Calculated properties

Formula  Method  Remark  Result
junction between InxAl1−xAs (x = 0.0625) and InxAl1−xP (x = 0.5) on GaAs(110)  HSE06 with spin–orbit coupling  -  hole barrier from the first layer into the second 0.279 eV; theoretical first layer's gap 1.897 eV; theoretical second layer's gap 2.168 eV
junction between Ge and AlxGa1−xAs (x = 0.125) on GaAs(110)  HSE06 with spin–orbit coupling  -  hole barrier from the first layer into the second 0.674 eV; theoretical first layer's gap 0.711 eV; theoretical second layer's gap 1.44 eV
junction between Ge1−xSnx (x = 0.09375) and HgxZn1−xSe (x = 0.1875) on GaAs(110)  HSE06 with spin–orbit coupling  -  hole barrier from the first layer into the second 1.34 eV; theoretical first layer's gap 0.366 eV; theoretical second layer's gap 1.66 eV
In0.3125Ga0.6875As0.5Sb0.5/MgS0.4375Se0.1875Te0.375 on InP(110)  HSE06 with spin–orbit coupling  -  hole barrier from the first layer into the second 1.611 eV; theoretical first layer's gap 0.533 eV; theoretical second layer's gap 2.874 eV
GaN/Al0.625Ga0.375N on GaN(0001)  HSE06 with spin–orbit coupling  this method failed a lab check: barrier for holes  hole barrier from the first layer into the second 0.369 eV
β-Al1.25Ga0.75O3/β-AlGaO3 on β-AlGaO3(−201)  a dielectric-dependent hybrid with spin–orbit coupling  this method failed a lab check: barrier for holes  hole barrier from the first layer into the second -0.098 eV
junction between Al0.8125Ga0.1875As0.875P0.125 and In0.3125Al0.6875As0.3125P0.6875 on GaAs(001)  HSE06 with spin–orbit coupling  -  hole barrier from the first layer into the second 0.187 eV; theoretical first layer's gap 1.968 eV; theoretical second layer's gap 2.042 eV
SrZr0.75Sn0.25O3/PbHfO3 on SrZr0.75Sn0.25O3(001)  a dielectric-dependent hybrid with spin–orbit coupling  -  hole barrier from the first layer into the second -1.326 eV; theoretical first layer's gap 6.239 eV; theoretical second layer's gap 3.610 eV
junction between InxGa1−xN (x = 0.3125) and GaN on ZnO(10−10)  HSE06 with spin–orbit coupling  this method failed a lab check: barrier for holes  hole barrier from the first layer into the second 0.253 eV
GaN/In0.375Ga0.625N on In0.1875Ga0.8125N(10−10)  HSE06 with spin–orbit coupling  this method failed a lab check: barrier for holes  hole barrier from the first layer into the second -0.184 eV
In0.4375Al0.4375Ga0.125As/AlP0.5Sb0.5 on InP(001)  HSE06 with spin–orbit coupling  -  hole barrier from the first layer into the second -0.097 eV; theoretical first layer's gap 1.293 eV; theoretical second layer's gap 1.387 eV
junction between KTaO3 and PbZrO3 on NdScO3(001)  a dielectric-dependent hybrid with spin–orbit coupling  -  hole barrier from the first layer into the second -0.948 eV; theoretical first layer's gap 3.72 eV; theoretical second layer's gap 3.32 eV
junction between MgSe and GaAs1−xSbx (x = 0.4375) on InP(110)  HSE06 with spin–orbit coupling  -  hole barrier from the first layer into the second -2.309 eV; theoretical first layer's gap 3.533 eV; theoretical second layer's gap 0.653 eV
Ba0.5Sr0.5Zr0.25Ti0.75O3/LaAl0.5In0.5O3 on SrTiO3(001)  a dielectric-dependent hybrid with spin–orbit coupling  -  hole barrier from the first layer into the second 0.317 eV; theoretical first layer's gap 3.615 eV; theoretical second layer's gap 6.431 eV
junction between MgxZn1−xO (x = 0.375) and ZnO on GaN(0001)  HSE06 with spin–orbit coupling  this method failed a lab check: barrier for holes  hole barrier from the first layer into the second -0.364 eV
junction between BiAlxY1−xO3 (x = 0.75) and LaScO3 on KNb0.5Sb0.5O3(001)  a dielectric-dependent hybrid with spin–orbit coupling  -  hole barrier from the first layer into the second 0.440 eV; theoretical first layer's gap 3.488 eV; theoretical second layer's gap 6.204 eV